Computed values

Crystal & Symmetry & Case & observed & Theory & Result \\
\hline
ZnTi$_{8}$ & I4/mmm, #139 & - & - & BEEF-vdW & calculated band gap 0.00 eV \\
CuMg2GaS4 & I-42m & - & - & DFT-r2SCAN & single-axis rms displacement u$_{rms}$ (Cu, 0 K) 0.055 angstrom; single-axis rms displacement u$_{rms}$ (Mg, 0 K) 0.059 angstrom; single-axis rms displacement u$_{rms}$ (Ga, 0 K) 0.044 angstrom; single-axis rms displacement u$_{rms}$ (S, 0 K) 0.052 angstrom \\
Ni$_{4}$La$_{2}$GeP$_{3}$ & P$\bar{4}$m2, #115 & - & - & DFT-r2SCAN & volume-normalised absorption cross-section of a small spherical particle in water over 400–700 nm 16 μm²/μm³; volume-normalised absorption cross-section of a small spherical particle in water over 700–1350 nm 8.1 μm²/μm³ \\
CuCaN & C2/c, #15 & - & - & DFT-r2SCAN & energy above the convex hull 27 meV/atom; E$_{coh}$ per atom 4.22 eV per atom; density ρ 4.22 g/cc \\
Sn$_{3}$GaZr$_{5}$ & P6$_{3}$/mcm, #193 & (0001) surface & - & DFT-r2SCAN & surface energy 1.70 J m⁻² \\
gallium antimonide (GaSb) & - & - & thermal conductivity 33 W/(m K) (zincblende, 298 K) & r2SCAN+rVV10 & κ$_{L}$ along a at 300 K (BTE, r2SCAN) 37.93 W/(m·K); κ$_{lat}$,b (300 K, BTE, r2SCAN) 37.93 W/(m·K); lattice thermal conductivity along [001] at 300 K obtained by solving the BTE with r2SCAN force constants 37.93 W/(m·K); phonon MFP at 50% of cumulative κ$_{L}$ at 300 K from the Boltzmann transport equation with r2SCAN 482.8 nm; isotope-pure κ$_{ph}$ at T = 300 K, averaged over directions (BTE, r2SCAN) 38.90 W/(m·K); four-phonon scattering fraction for heat-carrying modes at 300 K from the Boltzmann transport equation with r2SCAN 22.0 % \\
AgCaSr & Pnma, #62 & - & - & DFT-r2SCAN & T$_{lum}$ (film thickness 10 nm) 53 %; hyperbolic bandwidth 0.00 eV; mean imaginary dielectric constant ε₂ due to interband transitions at wavelengths of 800 to 2500 nm 32 \\
In$_{3}$Pt$_{4}$MgSr$_{2}$ & P$\bar{4}$m2, #115 & - & - & DFT-r2SCAN & atomic volume 23.1 Å3/atom \\
Ga2AlSb3 & I-4m2 & - & - & DFT-r2SCAN & E$_{g}$ (r2SCAN, no SOC) 0.85 eV \\
PbK$_{4}$O$_{4}$ & P$\bar{1}$, #2 & - & - & DFT-r2SCAN & ion-clamped dielectric constant 2.91; lattice contribution to the permittivity ε$_{latt}$ 4.75; index of refraction (n) 1.71; birefringence magnitude 0.030; reflectivity below the band gap 0.068; α$_{e}$ 17.4 Å³ per formula unit \\
MgLa$_{3}$O & Pmmm, #47 & - & - & r2SCAN+rVV10 & interband ε$_{2}$ at 3 eV 6.4; interband ε$_{2}$ at 5 eV 4.5 \\
Nb$_{4}$Sr$_{5}$O$_{15}$ & P$\bar{3}$c1, #165 & (0001) surface & - & DFT-r2SCAN & surface ionisation energy 5.54 eV \\
wurtzite magnesium selenide & P6$_{3}$mc, #186 & -2.25% uniaxial strain along [11-20], other dimensions held & unstrained MgSe (zinc blende, F-43m): band gap 4.05 eV (300 K) & DFT-HSE06 & calculated band gap 3.75 eV \\
Ba3In2Si3 & Cmcm & - & - & DFT-r2SCAN & ΔE$_{f}$ -0.43 eV per atom \\
Cs2UCl5F & Cm & - & - & r2SCAN+U & atomic volume 33.8 Å3/atom \\
HgTl$_{2}$SiS$_{4}$ & I$\bar{4}$2m, #121 & - & - & r2SCAN+rVV10 & principal EFG component V$_{zz}$ at the Tl site -9.84 ×10²¹ V/m²; principal EFG component V$_{zz}$ at the Si site -0.45 ×10²¹ V/m²; Si-site field-gradient asymmetry parameter 0.00; principal EFG component V$_{zz}$ at the S site 8.38 ×10²¹ V/m²; S-site field-gradient asymmetry parameter 0.96 \\
ordered Mg$_{0.8}$Zn$_{0.2}$O & R$\bar{3}$m, #166 & +1.6% biaxial strain in the (0001) plane & - & DFT-PBEsol & total energy per atom referenced to zero strain 5.225 meV/atom; average in-plane normal stress (+ tensile, − compressive) 5.725 GPa \\
BiY$_{2}$P & R$\bar{3}$m, #166 & - & - & r2SCAN+rVV10 & shear modulus 45.9 GPa; Young's modulus of elasticity 114 GPa; Poisson's ratio 0.24; density ρ 6.53 g/cc; bulk modulus −V(∂P/∂V) 74.6 GPa; universal anisotropy factor A$_{U}$ 0.85 \\
YFe6Si6 & P6/mmm & Ge substituting for Si (site 2 of 3), 1 in 18 & - & PBEsol+DMFT & maximum dynamically screened moment of a d shell in the paramagnetic state 1.004 μB; maximum instantaneous local moment of a d shell 1.935 μB \\
Nb$_{2}$Ba$_{2}$O$_{7}$ & Cmc2$_{1}$, #36 & - & - & DFT-HSE06 & ion-clamped dielectric constant 4.15; index of refraction (n) 2.04; birefringence magnitude 0.113; reflectivity below the band gap 0.117; α$_{e}$ 20.2 Å³ per formula unit \\
Sn$_{2}$AuLi$_{2}$ & I4$_{1}$/amd, #141 & - & - & DFT-r2SCAN & atomic volume 20.7 Å3/atom \\
UY$_{2}$K$_{3}$Te$_{6}$ & C2/m, #12 & - & - & r2SCAN+rVV10 & shortest Y–Te bond length 3.10 angstrom; shortest U–Te bond length 3.17 angstrom; shortest K–Te bond length 3.45 angstrom \\
AgBi2S3Cl & P21/m & holes & - & HSE06 + spin-orbit coupling & S at carrier concentration 1e+18 cm⁻³ and T = 600 K 719 uV/K; S at carrier concentration 1e+19 cm⁻³ and T = 600 K 521 uV/K; S at carrier concentration 1e+20 cm⁻³ and T = 600 K 324 uV/K; S at carrier concentration 1e+21 cm⁻³ and T = 600 K 132 uV/K \\
InAuZr & F$\bar{4}$3m, #216 & - & - & PET-OMAD-S (machine-learned potential) & ΔE$_{f}$ -0.52 eV per atom \\